DFT results

With r2SCAN+rVV10, we obtain for monoclinic AgSeS2O8 (C2/m, #12) (remark: has imaginary modes; without LO-TO splitting) a highest Γ-point phonon frequency of 1326 cm^-1. With r2SCAN+rVV10, we obtain for SiCaON glass (36.2 at.% Si, 4.5 at.% Ca, 24.3 at.% O and 35 at.% N) (remark: a learned potential made the glass; this method failed its lab check; its conductivities tend to be low) a κAF(100 K) of 0.441 W/m·K, a κAF(150 K) of 0.686 W/m·K, a κAF(200 K) of 0.870 W/m·K, a κAF(250 K) of 1.01 W/m·K, a κAF(400 K) of 1.25 W/m·K and a κAF(500 K) of 1.34 W/m·K. With r2SCAN+rVV10, we obtain for monoclinic BaAgAuSiTe4 (C2, #5) (remark: without LO-TO splitting) a highest Γ-point phonon frequency of 359 cm^-1. Calculations on triclinic In(IO3)2(OH)·H2O (P-1, #2) with HSE yield a calculated minimum direct energy gap of 5.16 eV, a calculated E_gap with SO coupling of 4.94 eV and a calculated lowest direct bandgap including spin-orbit interaction of 5.11 eV. Calculations on tetragonal BeCdSi2As4 (I-4, #82) with r²SCAN yield a second-order elastic constant C16 of 0.9 GPa. With r2SCAN + SOC, we obtain for free carriers (electrons) in monoclinic Bi4SeS5 (C2/m, #12) (remark: The undoped crystal's own electrons and holes change the coefficient by 10 μV/K or more up to 10¹⁸ per cm³ at 300 K, up to 10¹⁹ at 600 K and up to 10²⁰ at 900 K, and the second set's often at heavier doping and lower temperature too. Those values hang on the gap, and on giving electrons and holes the same relaxation time. r2SCAN usually makes a gap too narrow. HSE06 gives these bands a gap of 0.44 eV) a Seebeck coefficient S at T = 600 K and doping concentration 1e+18 cm⁻³ of -213 μV/K, a Seebeck coefficient S at T = 600 K and doping concentration 1e+19 cm⁻³ of -231 μV/K, a Seebeck coefficient S at T = 600 K and doping concentration 1e+20 cm⁻³ of -130 μV/K and a Seebeck coefficient S at T = 600 K and doping concentration 1e+21 cm⁻³ of -38 μV/K. With r²SCAN, we obtain for tetragonal LaYAgZn (P4mm, #99) a cell volume per atom of 25 Å3/atom. With r2SCAN + SOC, we obtain for holes in Ti2TeSe6 (C2/m) (remark: The undoped crystal's own electrons and holes change the coefficient by 10 μV/K or more up to 10¹⁹ per cm³ at 300 K, up to 10²⁰ at 600 K and up to 10²⁰ at 900 K, and the second set's often at heavier doping and lower temperature too. Those values hang on the gap, and on giving electrons and holes the same relaxation time. r2SCAN usually makes a gap too narrow. HSE06 gives these bands a gap of 0.38 eV) a highest power factor normalised by the relaxation time at 600 K with a Seebeck coefficient of magnitude no less than 100 microvolts per K of 9.4 ×10¹⁰ W/(m K² s) and a highest power factor normalised by the relaxation time at 900 K with a Seebeck coefficient of magnitude no less than 100 microvolts per K of 19 ×10¹⁰ W/(m K² s). With r²SCAN, we obtain for cubic Zn4B6O12Te (I-43m, #217) a main component Vzz of the EFG tensor at Te of 0.00 ×10²¹ V/m². With r2SCAN+rVV10, we obtain for amorphous Hf68Si32 oxynitride with 22% N (remark: a learned potential made the glass; this method failed its lab check; its conductivities tend to be low) a κAF(600 K) of 0.819 W/m·K. Calculations on the (001) surface plane of orthorhombic CaCu2O4 (Pmna, #53) (terminated by a half-occupied layer of O over Cu) with r²SCAN yield a calculated energy gap at the surface of 0.97 eV. Calculations on hexagonal LiSrPO4 (lithium strontium phosphate) (P6_1, #169) with r2SCAN shifted to the HSE06 gap yield a long-wavelength limit of the optical refractive index n∞ of 1.61, a high-frequency dielectric constant of 2.59, a n(589 nm) of 1.62, a long-wavelength birefringence of 0.006, an optical birefringence at 589 nm of 0.006 and an Abbe number (νd) of 78. With PET-MAD-S 1.6 (machine-learned potential), we obtain for the (100) surface plane of tetragonal Au3SnSb2 (I4/mmm, #139) (4.0 Å thin film) a specific surface energy of 0.4 J m-2. Calculations on a missing Al atom adjacent to a substitutional Be impurity at the Al site in wurtzite aluminum nitride (P6_3mc, #186) with r²SCAN (remark: Be_Al–v_Al(-4) may not be converged; Be_Al–v_Al can rearrange into a lower defect; v_Al can rearrange into a lower defect) yield an association energy (positive means attraction) for (Be(Al)–v(Al))⁴⁻ from Be(Al)⁻ + v(Al)³⁻ of -1.45 eV. With r²SCAN, we obtain for a substitutionally disordered alloy of Mo0.733W0.267B (Cmcm, #63) a heat of mixing of -5.6 meV atom⁻¹, a solid-solution interaction parameter W of -0.057 eV per shared site, a calculated density of 10.48 g/cm3 and a relative excess volume V^E/V_Vegard of 0.0 %. Calculations on monoclinic Zr3CoSi3 (C2/m, #12) with HSE yield a density of states within about 0.4 eV of the Fermi energy of 0.386 states/eV per atom. Calculations on holes in NaPdPS4 (I4/mcm) with HSE06 + SOC yield a Seebeck coefficient S at T = 600 K and doping concentration 1e+18 cm⁻³ of 634 μV/K, a Seebeck coefficient S at T = 600 K and doping concentration 1e+19 cm⁻³ of 437 μV/K, a Seebeck coefficient S at T = 600 K and doping concentration 1e+20 cm⁻³ of 246 μV/K and a Seebeck coefficient S at T = 600 K and doping concentration 1e+21 cm⁻³ of 101 μV/K. With r²SCAN, we obtain for tetragonal GdCoSi3 (I4mm, #107) a 5d-projected local density of states at the Fermi level per eV per gadolinium atom of 0.20, a 4f-projected local density of states at the Fermi level per eV per gadolinium atom of 0.067, a 3d-projected local density of states at the Fermi level per eV per cobalt atom of 0.37 and a 3p-projected local density of states at the Fermi level per eV per silicon atom of 0.19. With HSE, we obtain for a substitutional vanadium impurity at the Cu site in tetragonal Cu2MoS4 (copper(I) tetrathiomolybdate) (P-42m, #111) a (+/0) thermodynamic transition level above the valence band edge of 0.23 eV and a donor ionization energy (+/0) of 1.60 eV. With r²SCAN, we obtain for monoclinic RhAsP (P2_1/c, #14) an energy above the hull (EAH) of 43 meV atom⁻¹, an atomization energy per atom of 4.51 eV/atom and a calculated density of 7.12 g/cm3. Calculations on Au2ZnIn2 (Pmmn) with r²SCAN yield an absorptive part of the interband relative permittivity at 0.5 eV of 49, an absorptive part of the interband relative permittivity at 0.75 eV of 35, an absorptive part of the interband relative permittivity at 1 eV of 31, an absorptive part of the interband relative permittivity at 1.25 eV of 32, an absorptive part of the interband relative permittivity at 1.5 eV of 29 and an absorptive part of the interband relative permittivity at 2 eV of 20. With r2SCAN+rVV10, we obtain for P4/mmm TiAl(001) on Ia-3 Y2O3(110) (remark: this method failed a lab check: work of separation) an interfacial work of separation of 1.87 J m-2. With HSE, we obtain for the (110) surface plane of tetragonal MgCdSn2P4 (I-4, #82) (terminated by CdSnP2 over MgSnP2, from the bulk band edges) a CBM depth below vacuum of 4.1 eV. With r²SCAN, we obtain for Mn2Ni5As3 (Cmc21) a Ni–As nearest-neighbor distance of 2.28 angstrom, a Mn–As nearest-neighbor distance of 2.54 angstrom and a Mn–Ni nearest-neighbor distance of 2.57 angstrom.